{"compound": "GaBiCaB2O7", "space_group": "Cmm2, no. 35", "method": "DFT (r2SCAN)", "remark": "signs depend on the cell's orientation", "piezoelectric stress coefficient (e15) [C/m²]": -0.88, "piezoelectric stress coefficient (e24) [C/m²]": 0.07, "piezoelectric stress coefficient (e31) [C/m²]": 0.30, "piezoelectric stress coefficient (e32) [C/m²]": -0.20, "piezoelectric stress coefficient (e33) [C/m²]": -0.13}
{"compound": "BeCdTe2", "space_group": "Pmc21, no. 26", "method": "r2SCAN+rVV10 and r2SCAN", "remark": "signs depend on the cell's orientation", "piezoelectric stress coefficient (e15) [C/m²]": -0.04, "piezoelectric stress coefficient (e24) [C/m²]": -0.05, "piezoelectric stress coefficient (e31) [C/m²]": -0.04, "piezoelectric stress coefficient (e32) [C/m²]": -0.06, "piezoelectric stress coefficient (e33) [C/m²]": -0.02}
{"compound": "Ru3Nb2Ge2", "space_group": "R3m, no. 160", "method": "DFT (r2SCAN)", "remark": "signs depend on the cell's orientation", "piezoelectric stress coefficient (e15) [C/m²]": -0.14, "piezoelectric stress coefficient (e22) [C/m²]": 0.51, "piezoelectric stress coefficient (e31) [C/m²]": 0.01, "piezoelectric stress coefficient (e33) [C/m²]": 0.37}
{"compound": "BiCr3B4O12", "space_group": "R32, no. 155", "method": "r2SCAN+U and HSE06", "remark": "signs depend on the cell's orientation", "piezoelectric stress coefficient (e11) [C/m²]": 0.24, "piezoelectric stress coefficient (e14) [C/m²]": -0.21}